DFT results

When CrAs2 [C2/m] is calculated with OFR2, the unit cell volume is 179.4 Å³, the number of formula units Z is 4 and the volume per atom is 14.95 Å³.

When Sn$_2$GeSi$_9$ [P31m, #157] is calculated with PBEsol, the unit cell volume (12 atoms) is 267.8 Å³.

When monoclinic Ti$_3$Bi$_4$O$_{12}$ is calculated with r2SCAN, the unit cell volume (Z = 2) is 489.8 Å³.

We ran r2SCAN on HfZrPb$_2$O$_6$ [Pmm2, #25] and found that its unit cell volume (10 atoms) is 143.9 Å³ and its volume per atom is 14.39 Å³.

When HfCaK$_2$Te$_4$ [P2/m, #10] is calculated with PBE, the unit cell volume (8 atoms) is 279.8 Å³.

When RbTl2TcBr8 [P2/m] is calculated with r²SCAN+rVV10, the unit cell volume (Z = 1) is 395.0 Å³ and the volume per atom is 32.92 Å³.

We ran LDA on Ga$_2$SeS [P$\bar{3}$m1, #164] and found that its unit cell volume is 177.3 Å³ and its number of formula units Z is 2.

We ran LDA on Nb2Re2S7Te [Pm] and found that its unit cell volume is 218.1 Å³, its number of atoms in the cell is 12 and its volume per atom is 18.18 Å³.

We ran PBEsol on Cd5Sn3S8 [Pmm2] and found that its unit cell volume is 338.2 Å³ and its number of formula units Z is 1.

We ran r²SCANh on scheelite-type ReAgO$_4$ and found that its unit cell volume is 334.8 Å³ and its number of formula units Z is 4.

We ran MACE-MPA-0+D3(BJ) (machine-learned potential) on antifluorite Na2S [Fm-3m] and found that its unit cell volume is 270.4 Å³ and its number of atoms in the cell is 12.

When RuGe$_2$Al$_6$ [P$\bar{6}$2m, #189] is calculated with PET-OMat-S (machine-learned potential), the unit cell volume (Z = 1) is 150.5 Å³.